Computed values

With r2SCAN with HSE06 band edges, we obtain for NbCr2 on ZnO(10-10) (remark: this method failed its lab check) an electron injection barrier of -0.13 eV and a hole injection barrier of 2.63 eV.
With DFT (r2SCAN), we obtain for a neutral Cu vacancy in CuP4O11 in P-1 (site 2i at 0.26 0.77 0.98, Cu-rich) an energy of formation of 4.74 eV.
With DFT (PBEsol), we obtain for neutral V_Ca (15-fold site) in Ca2GaAl2 in C2/m, monoclinic (30-atom supercell) an electronic density of states near the Fermi level (within about 0.4 eV) of 0.510 states/eV per atom.
Calculations on ordered CdS0.25Se0.5Te0.25 in Pmm2, orthorhombic with DFT (LDA) yield an electron band mass of 0.04 m_0.
Calculations on Ca2GeO4 in P21/c, monoclinic (T/K = 300) with DFT (r2SCAN) yield a κ_lat of 2.2 W/(m K), a monoisotopic lattice thermal conductivity of 2.2 W/(m K), a phonon thermal conductivity for a grain size of 100 nm of 2.0 W/(m K), a phonon thermal diffusivity Dph of 0.89 mm²/s, a heat capacity at constant volume (Cv) of 2.48 MJ/(m³ K) and an anharmonic linewidth/frequency (heat-capacity-weighted, %) of 3.9. Experiment gives Ca2GeO4 (cunyite, Pnma) a thermal conductivity of 0.03 W/(cm K) (298 K, Cr4+-doped laser crystal).
Calculations on neutral V_Mg (site 1 of 2) in Mg5Pd4In4 in P-1, triclinic (vs. pure elements, 26 atoms/cell) with PET-OMAD-S (machine-learned potential) (remark: doubtful: it relaxed to a cell whose proportions differ from the given one's by over 8%) yield an energy of formation of 1.44 eV.
With DFT (r2SCAN), we obtain for K3TaNb2B6O18 in Pmn21, orthorhombic a ρ of 3.43 g cm⁻³, a signed distance to the hull of all other phases (positive above) of 11 meV atom⁻¹ and an energy of cohesion of 6.44 eV atom⁻¹.
Calculations on Li2ZrF6 in C2/c, monoclinic with DFT (r2SCAN) yield an average Li Bader charge of 0.92 e, an average Zr Bader charge of 2.90 e and an average F Bader charge of -0.79 e.
With DFT (r2SCAN), we obtain for AgGa3As2Se2 in P-4m2, tetragonal a max. principal κL (300 K, BTE, r2SCAN) of 3.05 W/(m K).
Calculations on P63/mmc Ti(10-10) on Pnnm RuSb2(010) with r2SCAN+rVV10 (remark: this method failed a lab check: work of separation) yield a work per unit area to separate the interface into two free surfaces of 3.05 J m-2.
With DFT (r2SCAN), we obtain for InAl4S7 in Pmn21 a bulk elastic modulus of 23 GPa.
With DFT (r2SCAN), we obtain for Y2ScPdGa3Ge2 in Amm2, orthorhombic a volume of 19.1 Å3/atom.
Calculations on CrTiWO6 in P42nm with r2SCAN+U yield a bulk elastic modulus of 242 GPa.
With DFT (r2SCAN), we obtain for Ir2AgSn4 in R-3m, rhombohedral an elastic shear modulus of 33.7 GPa, a Young's modulus of 90.9 GPa, a Poisson ratio of 0.35, a ρ of 10.7 g cm⁻³, a bulk modulus of 100 GPa and a universal anisotropy factor AU of 0.51.
With DFT (r2SCAN), we obtain for Sc3Ag in Imma, orthorhombic a 3d-projected local density of states at the Fermi level per eV per scandium atom of 0.35 and a 4d-projected local density of states at the Fermi level per eV per silver atom of 0.027.
With DFT (r2SCAN), we obtain for Pd8AuZn2 in C2/m, monoclinic a real part of the dielectric constant at a wavelength of 633 nm of -10 and an imaginary part of the dielectric constant at a wavelength of 633 nm of 19.